Simulation summary

At the r²SCAN level, the (0001) surface of Mg4O (R-3m) shows a surface energy of 0.7 J/m2.
At the EAM (force field) level, trigonal Al₄CuNi (101̄0) (P3̄m1) (7.3-Å-thick slab) shows a surface energy of 1.2 J/m2.
At the r²SCAN level, monoclinic Sc₅CuO₈ (111) (C2) shows a surface energy of 1.1 J/m2.
At the r²SCAN level, rhombohedral BiYBa₂O₆ (112̄0) (R3̄) shows a surface energy of 1.2 J/m2.
At the r²SCAN level, the (110) surface of Zr2TaFe (P4mm) (8.8 Å film) shows a surface energy of 1.8 J/m2.
According to r2SCAN+rVV10, orthorhombic CsI₃ (010) (Pnma) has a surface energy of 0.1 J/m2.
At the r²SCAN level, hexagonal AuYSi (101̄0) (P6̄2m) (6.0-Å-thick slab) shows a surface energy of 1.6 J/m2.
At the RPBE level, cubic Sn₃Ni₂₀B₆ (110) (Fm3̄m) (spin-restricted) shows a surface energy of 1.6 J/m2.
At the r²SCAN level, the (10-10) surface of NdCuSi (P63/mmc) (ending in half a plane of Nd over CuSi) shows a surface energy of 1.7 J/m2.
At the r²SCAN level, the (123) surface of Fe5Pt6Ge (Immm) shows a surface energy of 1.6 J/m2.
At the r²SCAN level, rhombohedral Al₄PdSi (112̄0) (R3̄m) (8.5-Å-thick slab) shows a surface energy of 1.1 J/m2.
At the r2SCAN+rVV10 level, tetragonal In₃AgAs₂S₂ (001) (P4̄m2) shows a surface energy of 0.4 J/m2.
According to r²SCAN, PbFCl-type NdSeF (101) (Nd-terminated, with F beneath) has a surface energy of 1.0 J/m2.
According to r2SCAN+rVV10, cubic ordered Mg₀.₁₂₅Cd₀.₈₇₅Te (110) (F4̄3m) (terminated by half a layer of Cd₄Te₄, with MgCd₃Te₄ beneath) has a surface energy of 0.5 J/m2.
According to r²SCAN, perovskite ScPrO₃ (001) has a surface energy of 1.5 J/m2.
At the r²SCAN level, the (0001) surface of ZnWN2 (P63/mmc) (remark: may be polar) shows a surface energy of 1.9 J/m2.
According to r²SCAN, monoclinic CsHSeO₄ (110) (P2₁/c) has a surface energy of 0.2 J/m2.
At the r²SCAN level, tetragonal Al₂Zn₂La (101) (I4/mmm) (terminated by half a layer of La, with Al beneath) shows a surface energy of 1.4 J/m2.
At the r2SCAN+rVV10 level, monoclinic InCsSb₄ (112̄) (C2) (remark: may be polar) shows a surface energy of 0.4 J/m2.
At the r²SCAN level, tetragonal RhSmGe₃ (112) (I4mm) shows a surface energy of 1.0 J/m2.
At the r²SCAN level, cubic CmPd₃ (111) (Pm3̄m) (9.4-Å-thick slab) (remark: not the ground state; doubtful: it includes the strain energy of another functional's geometry) shows a surface energy of 1.4 J/m2.
At the r²SCAN level, tetragonal Al₂GaMn (112) (I4/mmm) shows a surface energy of 0.9 J/m2.
According to r²SCAN, the (001) surface of InHf2TaO8 (I-42m) has a surface energy of 1.0 J/m2.
According to r2SCAN+U, the (011) surface of NbWO5 (P-1) has a surface energy of 0.9 J/m2.
At the r²SCAN level, trigonal Fe₇Mn₂ (011̄1) (P3̄m1) shows a surface energy of 2.1 J/m2.
At the GGA-PBEsol level, the (110) surface of Heusler NbNi2Ga (Fm-3m) (4.2 Å film) shows a surface energy of 2.0 J/m2.
At the r²SCAN level, tetragonal Pd₇Ti (100) (I4/mmm) (3.9-Å-thick slab) shows a surface energy of 1.8 J/m2.
At the r²SCAN level, tetragonal GaCoMg (211) (P4₁22) shows a surface energy of 1.3 J/m2.
At the r²SCAN level, cubic PbPd₂₄Co₇ (111) (Pm3̄m) shows a surface energy of 1.3 J/m2.
At the r²SCAN level, the (010) surface of ferruccite (NaBF4) (Cmcm) (ending in 2 F over NaB) shows a surface energy of 0.2 J/m2.
According to r²SCAN, orthorhombic TcTi₇Al₁₆O₄₀ (001) (Fmm2) has a surface energy of 1.3 J/m2.
According to BEEF-vdW, tetragonal ordered Sr₀.₅Ca₂.₅Zn₂ (101) (P4/mmm) (10.8-Å-thick slab) (remark: doubtful: it includes the strain energy of another functional's geometry) has a surface energy of 0.7 J/m2.